Computed values

FeI3O9 [P6_3] / r2SCAN shifted to the HSE06 gap / refractive index at 589 nm (across c) 2.13 / refractive index at 589 nm (along c) 1.94
NbCs3F8 [P6_3mc] / r2SCAN shifted to the HSE06 gap / refractive index at 589 nm (across c) 1.55 / refractive index at 589 nm (along c) 1.56